Simulation summary

PBEsol predicts that InMn [No. 191] (ε_[11-20] = -1%, uniaxial) has a lowest optical-branch frequency at the BZ center (negative for an imaginary mode) of 31.78 cm^-1.